Computed values

- TaAuZn2 (space group P4/mmm, No. 123): DFT-r2SCAN volume 15.7 Å³/atom
- Mo4WRu (space group P4/mmm, No. 123), on the lattice of Ta4WRu: DFT-HSE06 density of states within about 0.2 eV of the Fermi level 0.676 states/eV per atom
- CsRbFe2Br8 (space group P-1, No. 2): r2SCAN+U+rVV10 shifted to the HSE06 gap onset of direct absorption at 1 per μm 3.11 eV, calculated onset above band gap 0.03 eV, onset of direct absorption at 10 per μm 3.21 eV, direct absorption at 589 nm 0.00 per μm, efficiency of an ideal solar cell 0.5 μm thick by direct absorption 3.4 %
- Zr4B2SbS (space group P-6m2, No. 187): DFT-PBEsol lowest optical phonon at the zone centre (negative if imaginary) 88.78 cm⁻¹, electron-phonon coupling constant λ 0.258
- LuPO4 (space group P6222, No. 180): G0W0 with spin-orbit coupling calculated band gap 8.44 eV [experiment: LuPO4 (I41/amd): band gap 8.27 eV (approximate)]
- Cs2PdI2Br4 (space group I4/mmm, No. 139): r2SCAN + spin-orbit coupling (remark: The undoped crystal's own electrons and holes change the coefficient by 10 μV/K or more up to 10¹⁹ per cm³ at 600 K and up to 10²⁰ at 900 K, and the second set's often at heavier doping and lower temperature too. Those values, of which some even have their sign reversed, hang on the gap, and on giving electrons and holes the same relaxation time. r2SCAN usually makes a gap too narrow. HSE06 gives these bands a gap of 1.02 eV) undoped conductivity over relaxation time (300 K) 0.00059 ×10¹⁸ per Ω m s, undoped conductivity over relaxation time (600 K) 0.13 ×10¹⁸ per Ω m s, undoped conductivity over relaxation time (900 K) 1.1 ×10¹⁸ per Ω m s
- TiFeRuSi (space group F-43m, No. 216), phosphorus at the silicon position (PSi), in the growth that favours it most: r2SCAN with HSE06 band edges formation energy with Fermi level at valence band top (charge +1) 1.20 eV, formation energy with Fermi level at valence band top (charge 0) 2.57 eV
- AgAl3As2Se2 (space group P-4m2, No. 115), selenium on the aluminum site (SeAl), site 1d at 0 0 0.5: r2SCAN with HSE06 band edges unpaired electrons (charge +1) 0.00, unpaired electrons (charge 0) 1, unpaired electrons (charge -1) 0.00
- Bi2MgSe4 (space group R-3m, No. 166), lithium at the magnesium position (LiMg), in the growth that favours it most: r2SCAN+rVV10 with HSE06 band edges formation energy with Fermi level in mid gap -0.34 eV
- YCo2GeB (space group I4mm): DFT-r2SCAN quadrupole coupling size (B) 1.31 MHz, highest NQR line (B) 0.654 MHz
- MnP-type FeP (space group Pnma): DFT-r2SCAN states at the Fermi level 0.10 per eV per atom
- U2Ni3CuSi4 (space group P-4m2): DFT-r2SCAN sizes of spin moments (with spin-orbit coupling, U) 1.98 μB